First-principles data

When triclinic Cu2Li5Na2Cl11 [No. 2] is calculated with r2SCAN meta-GGA, the unit cell volume is 418.4 Å³ and the number of atoms in the cell is 20.
We ran GGA-PBE on Mn2FeNi [P2/m] (remark: doubtful) and found that its conventional cell volume (4 atoms) is 45.35 Å³.